compound & symmetry & system & method & remark & result \\
\hline
rhombohedral CdZn$_4$Se$_5$ & R3m & zinc self-interstitial (Zn$_\text{i}$), growth conditions giving the lowest defect formation energy & r²SCAN with HSE06 band edges & further charges may be stable & formation energy at the VBM for charge state +2 -0.79 eV; formation energy at the VBM for charge state 0 2.81 eV \\
orthorhombic CaSc$_2$S$_4$ & Pnma & hydrogen at an interstitial site (H$_\text{i}$), growth conditions giving the lowest defect formation energy & r²SCAN with HSE06 band edges & - & formation energy at the VBM for charge state +1 0.27 eV; formation energy at the VBM for charge state -1 3.85 eV \\
B-tantalum pentoxide & C2/c & substitutional zinc impurity at the tantalum site (Zn$_\text{Ta}$), growth conditions giving the lowest defect formation energy & r²SCAN with HSE06 band edges & further charges may be stable & formation energy at the VBM for charge state +2 2.11 eV; formation energy at the VBM for charge state +1 3.40 eV; formation energy at the VBM for charge state 0 4.95 eV; formation energy at the VBM for charge state -1 6.79 eV; formation energy at the VBM for charge state -3 9.35 eV \\
FeSi2 & Cmce & In on Si's site, site 16g at 0.13 0.23 0.45, in the growth that favours it most & r²SCAN with HSE06 band edges & - & formation energy at the VBM for charge state +2 3.23 eV; formation energy at the VBM for charge state +1 2.78 eV; formation energy at the VBM for charge state 0 2.61 eV; formation energy at the VBM for charge state -1 2.97 eV \\
wurtzite-stannite copper cadmium germanium sulfide & - & hydrogen at an interstitial site (H$_\text{i}$), growth conditions giving the lowest defect formation energy & r²SCAN with HSE06 band edges & - & formation energy at the VBM for charge state +1 0.86 eV; formation energy at the VBM for charge state 0 2.46 eV; formation energy at the VBM for charge state -1 3.14 eV \\
monoclinic YBiO$_4$ & P2/c & substitutional magnesium impurity at the yttrium site (Mg$_\text{Y}$), equilibrated with the crystal's decomposition phases & r²SCAN with HSE06 band edges & further charges may be stable & formation energy at the VBM for charge state +3 -1.06 eV; formation energy at the VBM for charge state +2 -0.01 eV; formation energy at the VBM for charge state +1 1.12 eV; formation energy at the VBM for charge state 0 2.57 eV; formation energy at the VBM for charge state -1 3.32 eV \\
SrLaAgSe2S & Cmcm & interstitial H, in the growth that favours it most & r²SCAN+rVV10 with HSE06 band edges & - & formation energy at the VBM for charge state +1 0.66 eV; formation energy at the VBM for charge state 0 2.22 eV; formation energy at the VBM for charge state -1 3.35 eV \\
Si5O(PO4)6 & R-3 & F on O's site, site 18f at 0.06 0.21 0.96, in the growth that favours it most & r²SCAN with HSE06 band edges & - & formation energy at the VBM for charge state +1 -2.57 eV; formation energy at the VBM for charge state 0 2.73 eV; formation energy at the VBM for charge state -1 7.09 eV \\
Mg2HgCdS4 & I-42m & F on S's site, in the growth that favours it most & r²SCAN with HSE06 band edges & further charges may be stable & formation energy at the VBM for charge state +1 -0.24 eV; formation energy at the VBM for charge state -1 3.59 eV \\
wurtzite-derived Zn$_3$WN$_4$ & - & nitrogen self-interstitial (N$_\text{i}$), equilibrated with the crystal's decomposition phases & r²SCAN with HSE06 band edges & further charges may be stable & formation energy at the VBM for charge state +2 1.94 eV; formation energy at the VBM for charge state +1 2.51 eV; formation energy at the VBM for charge state 0 3.94 eV; formation energy at the VBM for charge state -1 6.47 eV; formation energy at the VBM for charge state -2 11.15 eV \\
Na8GeAs4 & Fd-3m & Al on Ge's site, in the growth that favours it most & r²SCAN with HSE06 band edges & further charges may be stable & formation energy at the VBM for charge state +1 0.28 eV; formation energy at the VBM for charge state 0 0.15 eV; formation energy at the VBM for charge state -1 0.80 eV \\
Y2O2Te & I4/mmm & Y vacancy, in the growth that favours it most & r²SCAN with HSE06 band edges & further charges may be stable & formation energy at the VBM for charge state -2 4.10 eV; formation energy at the VBM for charge state -3 4.70 eV \\